crystal, symmetry, method, result
Li2CdI4, #111, DFT (LDA), cell volume V 230.6 Å³; number of formula units Z 1
TiW3, #225, DFT-r2SCAN, unit cell volume (16 atoms) 252.4 Å³
rock salt barium sulfide, #225, r2SCAN-L, unit cell volume (Z = 4) 261.8 Å³
WMo3B4, Imm2, DFT-r2SCAN, unit cell volume 164.8 Å³; number of atoms in the cell 16
BN (boron nitride), #187, rVV10, volume of the unit cell 36.27 Å³; number of atoms in the cell 4
Mg4Pt2GaSi, #187, DFT-r2SCAN, volume of the unit cell 138.1 Å³; number of formula units Z 1
ordered CdS0.5Se0.5, #156, DFT-PBE, volume of the conventional unit cell 111.9 Å³; number of atoms in the cell 4
Ca4Po3Te, Pm-3m, DFT (LDA), unit cell volume (8 atoms) 255.2 Å³
Fe2Ir3Al, P-3m1, DFT-r2SCAN, cell volume 161.8 Å³; number of formula units Z 2
ordered Hf0.25Zr0.75O2, #21, DFT-PBE, unit cell volume 348.2 Å³; number of atoms in the cell 24
Tb2OS2, P21/c, DFT-r2SCAN, volume of the conventional unit cell (Z = 4) 390.2 Å³
VCo3Si4, #146, DFT-r2SCAN, "cell volume V (hexagonal axes, 24 atoms) 274.1 Å³"
K2PbBr4, #12, DFT-HSE06, unit cell volume (Z = 2) 521.7 Å³; volume per atom 37.27 Å³
Sb2SSeTe, #160, DFT (LDA), unit cell volume (hexagonal axes) 392.9 Å³; number of atoms in the cell 15; volume per atom 26.19 Å³
BaHg, #221, DFT (LDA), unit cell volume 65.20 Å³; number of formula units Z 1; volume per atom 32.60 Å³
MgPtIn, #189, DFT-r2SCAN, cell volume (9 atoms) 171.8 Å³